Simulation summary

At the r²SCAN level, Ca5Ga2As6 (space group Pbam) shows a 11 component of the elastic stiffness tensor in Voigt notation of 113 GPa, a 12 component of the elastic stiffness tensor in Voigt notation of 22.8 GPa, a 13 component of the elastic stiffness tensor in Voigt notation of 24.0 GPa, a 22 component of the elastic stiffness tensor in Voigt notation of 102 GPa, a 23 component of the elastic stiffness tensor in Voigt notation of 31.1 GPa and a 33 component of the elastic stiffness tensor in Voigt notation of 120 GPa.

According to r²SCAN, the Ba-Ca-Au compound BaCa5Au6 (space group P2/m, No. 10) has a 44 component of the elastic stiffness tensor in Voigt notation of 15.1 GPa, a 55 component of the elastic stiffness tensor in Voigt notation of 18.7 GPa, a 66 component of the elastic stiffness tensor in Voigt notation of 20.3 GPa, a 15 component of the elastic stiffness tensor in Voigt notation of -0.3 GPa, a 25 component of the elastic stiffness tensor in Voigt notation of 0.1 GPa and a 35 component of the elastic stiffness tensor in Voigt notation of 0.2 GPa.

At the r²SCAN level, Ca2Pd2Sb (space group C2/c) shows a 46 component of the elastic stiffness tensor in Voigt notation of 5.6 GPa.

At the r²SCAN level, Ca3Al2(SO4)(OH)2F8·2H2O (space group C2/c, No. 15) shows a 11 component of the elastic stiffness tensor in Voigt notation of 111 GPa, a 12 component of the elastic stiffness tensor in Voigt notation of 37.0 GPa, a 13 component of the elastic stiffness tensor in Voigt notation of 41.3 GPa, a 22 component of the elastic stiffness tensor in Voigt notation of 138 GPa, a 23 component of the elastic stiffness tensor in Voigt notation of 49.9 GPa and a 33 component of the elastic stiffness tensor in Voigt notation of 107 GPa.

At the r²SCAN level, the magnesium indium fluoride MgInF6 (space group Fm-3m, No. 225) shows a 11 component of the elastic stiffness tensor in Voigt notation of 163 GPa, a 12 component of the elastic stiffness tensor in Voigt notation of 27.4 GPa and a 44 component of the elastic stiffness tensor in Voigt notation of 7.5 GPa.

According to r²SCAN+rVV10, C2H5N4Cl (space group P21, No. 4) has a 46 component of the elastic stiffness tensor in Voigt notation of 0.6 GPa.

According to r²SCAN, the Ba-Ag-Au compound Ba4AgAu3 (space group Pmm2, No. 25) has a 44 component of the elastic stiffness tensor in Voigt notation of 15.8 GPa, a 55 component of the elastic stiffness tensor in Voigt notation of 13.0 GPa and a 66 component of the elastic stiffness tensor in Voigt notation of 16.2 GPa.

At the r²SCAN level, the V-Co-Ga compound VCo6Ga5 (space group Cmmm, No. 65) shows a 11 component of the elastic stiffness tensor in Voigt notation of 326 GPa, a 12 component of the elastic stiffness tensor in Voigt notation of 93.3 GPa, a 13 component of the elastic stiffness tensor in Voigt notation of 141 GPa, a 22 component of the elastic stiffness tensor in Voigt notation of 324 GPa, a 23 component of the elastic stiffness tensor in Voigt notation of 143 GPa and a 33 component of the elastic stiffness tensor in Voigt notation of 258 GPa.

According to r²SCAN, the hafnium zirconium oxide Hf7ZrO16 (space group P-1, No. 2) has a 44 component of the elastic stiffness tensor in Voigt notation of 126 GPa, a 55 component of the elastic stiffness tensor in Voigt notation of 121 GPa, a 66 component of the elastic stiffness tensor in Voigt notation of 107 GPa, a 14 component of the elastic stiffness tensor in Voigt notation of -0.7 GPa, a 15 component of the elastic stiffness tensor in Voigt notation of -32.2 GPa and a 16 component of the elastic stiffness tensor in Voigt notation of 18.3 GPa.

At the r²SCAN+rVV10 level, the lithium thallium protactinium sulfide LiTl2PaS4 (space group P2/m, No. 10) shows a 44 component of the elastic stiffness tensor in Voigt notation of 29.3 GPa, a 55 component of the elastic stiffness tensor in Voigt notation of 24.9 GPa, a 66 component of the elastic stiffness tensor in Voigt notation of 16.6 GPa, a 15 component of the elastic stiffness tensor in Voigt notation of -12.0 GPa, a 25 component of the elastic stiffness tensor in Voigt notation of 7.8 GPa and a 35 component of the elastic stiffness tensor in Voigt notation of -6.4 GPa.

At the r²SCAN+U level, CoNaO6WY (space group P21, No. 4) shows a 44 component of the elastic stiffness tensor in Voigt notation of 70.5 GPa, a 55 component of the elastic stiffness tensor in Voigt notation of 66.3 GPa, a 66 component of the elastic stiffness tensor in Voigt notation of 65.8 GPa, a 15 component of the elastic stiffness tensor in Voigt notation of 5.0 GPa, a 25 component of the elastic stiffness tensor in Voigt notation of -2.2 GPa and a 35 component of the elastic stiffness tensor in Voigt notation of 10.6 GPa.

At the r²SCAN+rVV10 level, C3OY8 (space group R-3m, No. 166) shows a 11 component of the elastic stiffness tensor in Voigt notation of 168 GPa, a 12 component of the elastic stiffness tensor in Voigt notation of 47.4 GPa, a 13 component of the elastic stiffness tensor in Voigt notation of 25.5 GPa, a 33 component of the elastic stiffness tensor in Voigt notation of 142 GPa, a 44 component of the elastic stiffness tensor in Voigt notation of 22.5 GPa and a 14 component of the elastic stiffness tensor in Voigt notation of 5.6 GPa.